Simulation summary

Within r²SCAN, the magnesium mercury oxide Mg<sub>2</sub>HgO<sub>3</sub> in #164 is found to have a cell volume per atom of 10.9 Å³ per atom.
an Al (110) contact on BAsO<sub>4</sub> (100) was studied in r2SCAN+rVV10 with HSE06 band edges (remark: this method failed a lab check: a barrier's change between two metals on one substrate), where its electron injection barrier equals 0.862 eV and its hole injection barrier equals 5.88 eV.
the Au-Zn-Ga compound Au<sub>6</sub>ZnGa<sub>2</sub> in #12 was studied in r²SCAN, where its Re ε<sub>r</sub> at 633 nm wavelength equals -23 and its ε″(633 nm) equals 16.
AuGe(PO<sub>4</sub>)<sub>2</sub> in #12 was studied in r²SCAN, where its number of electrons in occupied 5d states per Au atom equals 9.2, its Au 5d-band center vs. VBM (occupied states) equals -2.26 eV, its number of electrons in occupied 4s states per Ge atom equals 0.6, its Ge 4s-band center vs. VBM (occupied states) equals -10.46 eV, its number of electrons in occupied 4p states per Ge atom equals 1.0 and its Ge 4p-band center vs. VBM (occupied states) equals -7.39 eV.
Within r2SCAN+rVV10, a self-trapped electron in cinnabar-type HgSe in #154 (remark: no self-trapped carrier was found) is found to have an energy gain upon self-trapping of 0.00 eV.
the scandium telluride ScTe<sub>3</sub> in #63 was studied in r2SCAN+rVV10, where its ħω_p (intraband, unscreened) equals 6.12 eV, its smallest principal value of unscreened ħω_p equals 0.63 eV, its energy of the lowest plasmon mode equals 16.75 eV, its −ε<sub>1</sub>/ε<sub>2</sub> at 633 nm equals 0.06 and its solar energy absorption of an opaque layer equals 41 %.
An In<sub>Cd</sub> center in ordered Cd<sub>0.8</sub>Zn<sub>0.2</sub>Se in #160 (3a (0, 0, 0.4), allowed μ<sub>i</sub> giving the lowest defect ΔH<sub>f</sub>) was studied in r2SCAN+rVV10 with HSE06 band edges, where its ΔH<sub>f</sub> (E<sub>F</sub> = E<sub>VBM</sub> + E<sub>g</sub>/2) equals -0.43 eV.
Within r²SCAN, the strontium manganese iridium silicide SrMnIrSi<sub>2</sub> in #119 is found to have a computed E<sub>g</sub> of 0.00 eV.
the Ba-Pd-Pt compound Ba<sub>8</sub>Pd<sub>2</sub>Pt<sub>3</sub> in #12 was studied in r²SCAN, where its ρλ product along the least favorable axis equals 76.3 ×10⁻¹⁶ Ω m².
the strontium cobalt ruthenium oxide Sr<sub>6</sub>CoRu<sub>2</sub>O<sub>12</sub> in #12 (at 600 kelvin) was studied in r2SCAN+U, where its ω at 50% κ<sub>ph</sub> accumulation (100 nm grains) equals 62 cm^-1 and its ω at 90% κ<sub>ph</sub> accumulation (100 nm grains) equals 508 cm^-1.
defect chalcopyrite HgAl<sub>2</sub>Te<sub>4</sub>(102) was studied in r2SCAN+rVV10, where its surface formation energy equals 0.51 J m-2.
Within r²SCAN, the strontium yttrium aluminum oxide Sr<sub>6</sub>Y<sub>2</sub>Al<sub>4</sub>O<sub>15</sub> in #5 is found to have an average electron effective mass of 0.45 mₑ.
the Ti-Co-Pd compound Ti<sub>4</sub>CoPd in #123 was studied in HSE06, where its electronic DOS in a window of about ±0.2 eV centered on the Fermi energy equals 0.519 states/eV per atom, its spin polarisation near the Fermi level equals 5.41 % and its largest local magnetic moment (spin contribution) equals 1.651 μB.
the cerium rhodium hydride Ce<sub>2</sub>Rh<sub>6</sub>H in #225 was studied in r²SCAN, where its volume-normalized absorption cross section of a small nanosphere in water (400–700 nm) equals 12 μm²/μm³ and its volume-normalized absorption cross section of a small nanosphere in water (700–1350 nm) equals 3.9 μm²/μm³.
Within DD-RSH-CAM, BaSrCa<sub>2</sub>P<sub>2</sub>O in #107 is found to have a computed E<sub>g</sub> of 1.62 eV.
MnCo4Ga3 in R-3m was studied in PBEsol, where its elastic stiffness c13 equals 114.1 GPa, its elastic stiffness c33 equals 377.2 GPa, its elastic stiffness c44 equals 69.96 GPa, its largest local magnetic moment (spin contribution) equals 2.908 μB, its Poisson's ratio (Hill) equals 0.328 and its speed of sound (longitudinal, polycrystalline) equals 5.814 km s⁻¹.
The H<sub>i</sub>–Y<sub>Ti</sub> complex in anatase TiO<sub>2</sub> was studied in HSE06, where its pair binding energy (Fermi energy at mid-gap, isolated defects minus complex) equals 0.41 eV, its pair binding energy (Fermi energy at the conduction band edge, isolated defects minus complex) equals 0.41 eV and its pair binding energy (neutral defects, isolated defects minus complex) equals 3.11 eV.
Nd<sub>4</sub>N<sub>2</sub>Se<sub>3</sub> in #15 was studied in r²SCAN, where its bulk modulus B<sub>0</sub> equals 71 GPa.
ordered In<sub>0.5</sub>Ga<sub>0.5</sub>S in #8 was studied in PET-OMat-S+D3(BJ) (machine-learned potential) (remark: doubtful: it relaxed to a cell whose proportions differ from the given one's by over 8%), where its lowest optical-branch frequency at the BZ center (negative for an imaginary mode) equals 81.14 cm^-1.
Within HSE06, the (10-1) face of calcium bismuth copper sulfide CaBiCuS<sub>3</sub> in #11 (terminated by Ca over S, from the bulk band edges) is found to have a CBM depth below vacuum of 1.92 eV.
Within r2SCAN+rVV10, the (111) face of rubidium indium sulfide RbInS<sub>2</sub> in #15 (terminated by In over 2 Rb) is found to have a surface formation energy of 0.46 J m-2.
Within HSE06, FeSb(PO<sub>4</sub>)<sub>2</sub> in #11 is found to have an electronic dielectric constant of 3.65, an optical refractive index of 1.91, an optical anisotropy Δn of 0.191, a reflectivity below the band gap of 0.098 and an electronic dipole polarizability of 16.7 Å³ per formula unit.
the thallium beryllium fluoride TlBeF<sub>3</sub> in #62 was studied in r²SCAN, where its average electron effective mass equals 0.65 mₑ.
Within r²SCAN, the Ca-Pd-Au-Sn compound Ca<sub>3</sub>PdAu<sub>2</sub>Sn<sub>3</sub> in #189 is found to have a tin electric field gradient (V<sub>zz</sub>) of 9.83 ×10²¹ V/m² and an electric field gradient asymmetry η at the tin nucleus of 0.71.